According to r²SCAN, Mn5Rh6Al (Immm) has a heat of formation of -0.6 eV/atom.

At the r²SCAN+rVV10 level, Sc2TiO5 (Cmc2_1) shows a heat of formation of -3.6 eV/atom.

At the r²SCAN+rVV10 level, RbGaAl2I8 (P-3) shows a heat of formation of -0.9 eV/atom.

At the r²SCAN level, NbPt8Al2 (C2/m) shows a heat of formation of -0.7 eV/atom.

At the LDA level, Rb2AsI5 (I4mm) shows a heat of formation of -1.2 eV/atom.

At the r²SCAN level, La2Pt2O7 (Fd-3m) shows a heat of formation of -2.1 eV/atom.

According to SevenNet-0 (machine-learned potential), SnGeSi10 (P3m1) has a heat of formation of 0.0 eV/atom.

At the rVV10 level, CaZn2P2 (P-3m1) shows a heat of formation of -0.7 eV/atom.

According to r²SCAN, Sc2V4Ge3C3 (C2/c) has a heat of formation of -0.6 eV/atom.

At the r²SCAN level, Hf2Zr3Rh3 (Immm) shows a heat of formation of -0.6 eV/atom.

At the BEEF-vdW level, Hf3STe5 (P3m1) shows a heat of formation of -0.9 eV/atom.

At the r²SCAN level, Pt3Cu2B (P4_332) shows a heat of formation of -0.2 eV/atom.

According to r²SCAN, a randomly mixed alloy of Mn0.25Fe0.75Sn2 (I4/mcm) has a heat of formation of 0.1 eV/atom.

At the PBEsol level, Nb3Mn5Co3Zn (P3m1) shows a heat of formation of -0.2 eV/atom.

At the r²SCAN level, YZrPd6 (P6_3/mmc) shows a heat of formation of -0.9 eV/atom.

At the SCAN level, silver(I) iodate (Pca2_1) shows a heat of formation of -0.4 eV/atom. In the lab, AgIO3 (Pca21) shows a formation enthalpy of -41.7 kcal/mol (298 K).